r2SCANh predicts that CdTa2O6 (cadmium metatantalate) in Pmn2_1 (remark: without LO-TO splitting) has a top zone-centre optical mode of 950 1/cm.
r²SCAN gives InMo4O6 in P4/mbm an average volume per atom of 12 A^3/atom.